[HSE06 hybrid DFT] bixbyite In2O3 in Ia-3, C on O's site next to Mo on In's site (remark: a level of C_O–Mo_In may be missing): net spin moment at charge +3 = 0 μB, net spin moment at charge +1 = 0 μB
[r2SCAN meta-GGA] CuIn2PS2 in I-4m2, (100) surface, ending in CuIn2PS2 over CuIn2PS2: directionally averaged tensile surface stress = 0.3 N/m
[DFT (PBEsol)] Ga4SiC4 in P6_3mc, hexagonal, -0.75% biaxial strain in the (0001) plane: conduction-band effective mass = 0.37 m0
[HSE06 hybrid DFT] monoclinic gallium oxide, defect pair of S incorporated on the O sublattice and an O-site vacancy (S_O–V_O) (remark: S_O–v_O(+6) may not be converged; the host may rearrange around S_O–v_O(+6)): net spin moment at charge +6 = 0 μB
[r2SCAN+U] Ba8V7O22 in C2/m, monoclinic, at 600 K: cutoff frequency for 50% of the phonon heat transport = 51 cm^-1, cutoff frequency for 90% of the phonon heat transport = 356 cm^-1
[r2SCAN+rVV10] film of orthorhombic OsAs2(010) on monoclinic HfSe3(001): work of separation per unit area = 0.34 J m⁻², shortest film–substrate distance = 3.32 Å, interface dipole Δ = 0.29 eV
[HSE06 hybrid DFT] ZrTiSe3Te in Cm, monoclinic, -2% biaxial strain in the (100) plane: calculated band gap Eg = 0.00 eV
[r2SCAN meta-GGA] Ru6PdP4 in P-6m2, hexagonal: CIELAB lightness L* = 78, CIE a* = -2, colour coordinate b* = 5, C* value in CIELAB color space = 5
[r2SCAN meta-GGA] ordered Sn0.25Ge0.75O2 in Immm, orthorhombic: Vzz at the Sn nucleus = 5.95 ×10²¹ V/m², EFG asymmetry parameter η at the Sn site = 0.75
[r2SCAN with its own U and V] iron pyroborate in P-1, triclinic, on the r2SCAN+U structure: Fe spin moment = 3.46 μB
[r2SCAN meta-GGA] Tl2Ti(IO3)6 in R-3, rhombohedral, at 300 K: κph = 0.98 W m-1 K-1, lattice contribution to thermal conductivity in the isotopically pure limit = 0.98 W m-1 K-1, lattice thermal conductivity κL for 100 nm grains = 0.87 W m-1 K-1, thermal diffusivity of the lattice = 0.48 mm²/s, ρc_v = 2.04 MJ/(m³ K), heat-capacity-weighted phonon–phonon linewidth in per cent of frequency = 4.0
[r2SCAN meta-GGA] a-Al0.5Ga0.5O0.91N0.39 on a GaN substrate (remark: a learned potential made the glass): density of the dielectric = 3.97 g/cm^3, optical dielectric constant of the insulator = 3.52